Simulation summary

compound & space group & method & Fermi-level density of states [per eV per atom] \\
\hline
Zr₂Mo intermetallic & C2/m & r2SCAN & 1.08 \\
Ba₂Zn₃Ga intermetallic & Fmmm & r2SCAN & 0.92 \\
Cu₃Au₂Zn₆ intermetallic & Imm2 & r2SCAN & 0.23 \\
Mg2NbPd3 & P4/mmm & r2SCAN & 0.38 \\
LiMgPtGe (lithium magnesium platinum germanide) & F-43m & r2SCAN & 0.28 \\
ZrTi₂NiPd₃As₄ & Pm & r2SCAN & 0.16 \\
Mg₂Ir₃Si (magnesium iridium silicide) & R-3m & r2SCAN & 0.74 \\
Sr₂Ag₃AuSb₄ (strontium silver gold antimonide) & P-4m2 & r2SCAN+rVV10 & 0.26 \\
AuSnSe₂ (gold tin selenide) & R-3m & r2SCAN+rVV10 & 0.45 \\
Ba2Au3Zn2 & Cmcm & r2SCAN & 0.51 \\
Zr2CuZn2 & C2/m & r2SCAN & 0.73 \\
SrPt intermetallic & Cmcm & r2SCAN & 0.14 \\
ZrTiN2 & P4/mmm & r2SCAN & 0.41 \\
V₂GaN (vanadium gallium nitride) & R3m & r2SCAN & 0.62 \\
ZrTiCu intermetallic & I4mm & r2SCAN & 0.49 \\
CaHfNi2 & P4/mmm & r2SCAN & 0.59 \\
MnNi15Ge4 & P4/mmm & r2SCAN & 0.56 \\
Sr₂IrPt₃Ge₄ (strontium iridium platinum germanide) & P-4m2 & r2SCAN & 0.39 \\
Y₂CoGe (yttrium cobalt germanide) & Amm2 & r2SCAN & 0.61 \\
Pt₂Ge₃ (platinum germanide) & R-3c & r2SCAN & 0.26 \\
LaY₃ intermetallic & P6₃/mmc & r2SCAN & 0.92 \\
SrRh₂Ge₂ (strontium rhodium germanide) & I4/mmm & r2SCAN & 0.27 \\
Ba6AgAu2 & Pnnm & r2SCAN & 0.67 \\
MnPtCuZn intermetallic & F-43m & r2SCAN & 0.28 \\